DFT results

[r2SCAN] hexagonal TiIrAl in P-62m: stiffness coefficient c11 = 337 GPa, stiffness coefficient c12 = 178 GPa, stiffness coefficient c13 = 111 GPa, stiffness coefficient c33 = 298 GPa, stiffness coefficient c44 = 94.7 GPa
[r2SCAN+rVV10] Laves phase CsBi2 in Fd-3m: DOS at the Fermi level (SOC included) = 0.46 per eV per atom
[r2SCAN] hexagonal Sc3PtGa2Al3 in P-62m: Im ε_inter at ħω = 3 eV = 15, Im ε_inter at ħω = 5 eV = 10
[r2SCAN] monoclinic Li3TlRh2O6 in C2/m: electron occupation of the 2p subshell per oxygen atom = 5.0, centroid of the occupied O 2p PDOS (E_VBM = 0) = -3.85 eV
[r2SCAN] cubic FrAt in Pm-3m, (110) facet, 6.6 Å film: surface electron affinity χ = 1.75 eV
[r2SCAN] wurtzite MgSe in P63mc: net magnetic moment μ = 0.00 Bohr magnetons per atom
[HSE06] c-Si, substitutional tin impurity complexed with chlorine in an interstitial position (remark: Sn_Si–Cl_i(+1) is lower with its parts further apart): binding energy E_b (Sn_Si^0 + Cl_i^+1 → (Sn_Si-Cl_i)^+1, energy released on pairing) = -0.12 eV
[r2SCAN] Zr2Nb6Fe11 in P-6m2: E_f = -0.06 eV/atom